DFT results

We ran r2SCAN on SnInPd4Sc2 (R-3m, #166) and found that its ρλ figure of merit along the worst transport axis is 15.3 ×10⁻¹⁶ Ω m².
When Mg4Cu2Ga3 (C2/m) is calculated with r2SCAN, the ρλ figure of merit along the worst transport axis is 17.5 ×10⁻¹⁶ Ω m².
When V8Nb3Zr (P3m1, #156) is calculated with r2SCAN, the ρλ figure of merit along the worst transport axis is 15.6 ×10⁻¹⁶ Ω m².
We ran r2SCAN on CoWP8 (P-31c, #163) and found that its ρλ figure of merit along the worst transport axis is 35.8 ×10⁻¹⁶ Ω m².
We ran r2SCAN on AgPt5Pd2 (Pbam, #55) and found that its ρλ figure of merit along the worst transport axis is 9.73 ×10⁻¹⁶ Ω m².
We ran r2SCAN on Pd2FeV (P4/mmm, #123) and found that its ρλ figure of merit along the worst transport axis is 18.1 ×10⁻¹⁶ Ω m² and its spin polarization of the current is -14 %.
When TiCrSe4 (P2/m, #10) is calculated with r2SCAN+rVV10, the ρλ figure of merit along the worst transport axis is 43.8 ×10⁻¹⁶ Ω m² and the spin polarization of the current is 7 %.
We ran r2SCAN on BiGa4 (Imma, #74) and found that its ρλ figure of merit along the worst transport axis is 16.3 ×10⁻¹⁶ Ω m².